## glassy Al₂O₃–ZrO₂–TiO₂ (44.9 mol% Al₂O₃, 47.8 mol% ZrO₂, 7.2 mol% TiO₂)
r2SCAN results
remark: a learned potential made the glass
static dielectric constant: 14.505

## C₄PtSc₃ (space group No. 71)
r2SCAN results
elastic constant C11: 296 GPa
elastic constant C12: 104 GPa
elastic constant C13: 89.6 GPa
elastic constant C22: 435 GPa
elastic constant C23: 134 GPa
elastic constant C33: 393 GPa

## glassy SiO₂–B₂O₃–Al₂O₃ (61.1 mol% SiO₂, 24.3 mol% B₂O₃, 14.6 mol% Al₂O₃)
r²SCAN+rVV10 results
remark: a learned potential made the glass
density: 2.098 g/cm³
modulus of elasticity: 54.372 GPa
average cation coordination number: 3.711
mean bond length: 1.581 Å
formation energy: -2.836 eV atom⁻¹

## SeSi₂ (space group No. 63), at 2 GPa
HISS results
remark: doubtful
calculated lowest direct bandgap: 0.654 eV

## Mg3AuAl3Si2 (space group P-62m)
r2SCAN results
ε2^inter(0.5 eV): 11
ε2^inter(0.75 eV): 7.2
ε2^inter(1 eV): 7.5
ε2^inter(1.25 eV): 29
ε2^inter(1.5 eV): 30
ε2^inter(2 eV): 41

## MgPb₃Se₄ (space group No. 166), -1.5% uniaxial strain along [1-100]
GFN1-xTB (tight binding) results
V/N: 24.4 Å³ per atom

## magnesium heptaboride (space group No. 74), conduction electrons
r²SCAN+SOC results
Seebeck coefficient at 600 K and a carrier concentration of 1e+18 cm⁻³: -654 μV/K
Seebeck coefficient at 600 K and a carrier concentration of 1e+19 cm⁻³: -456 μV/K
Seebeck coefficient at 600 K and a carrier concentration of 1e+20 cm⁻³: -258 μV/K
Seebeck coefficient at 600 K and a carrier concentration of 1e+21 cm⁻³: -75 μV/K

## Ba2CaCu2HgO6 (space group P4/mmm)
r²SCAN+DMFT at 600 K with a fixed double counting results
spectral weight on magnetic ions normalised to the total at the poorer edge of the DMFT energy gap, assigned 0 if there is no gap or a broad band sets it: 0.00 %

## Sc2ZrRh (space group Imm2)
r2SCAN results
Vzz(Zr): 9.57 ×10²¹ V/m²
EFG asymmetry parameter η at the Zr site: 0.42
size of the Zr NMR quadrupolar coupling CQ: 40.7 MHz
highest zero-field quadrupole resonance frequency of the Zr nuclei: 11.8 MHz
Vzz(Rh): -10.3 ×10²¹ V/m²
EFG asymmetry parameter η at the Rh site: 0.08

## Ba2Zn2Sb2O (space group P63/mmc)
r²SCAN+SOC results
remark: The undoped crystal's own electrons and holes change the coefficient by 10 μV/K or more up to 10¹⁹ per cm³ at 900 K, and the second set's often at heavier doping and lower temperature too. Those values hang on the gap, and on giving electrons and holes the same relaxation time. r2SCAN usually makes a gap too narrow. HSE06 gives these bands a gap of 0.85 eV
intrinsic electrical conductivity divided by the relaxation time at 600 K: 0.0095 ×10¹⁸ per Ω m s
intrinsic electrical conductivity divided by the relaxation time at 900 K: 0.14 ×10¹⁸ per Ω m s

## Be2TeSe (space group I-42d)
r2SCAN results
thermal pressure slope ∂Pth/∂T along a at room temperature: 1.6 MPa/K
∂Pb/∂T at constant strain at room temperature: 1.6 MPa/K
thermal pressure slope ∂Pth/∂T along c at room temperature: 1.7 MPa/K

## Pd₄Se (space group No. 114)
HSE06 results
lowest Γ-point phonon frequency excluding acoustic modes (imaginary reported as negative): 65.90 cm⁻¹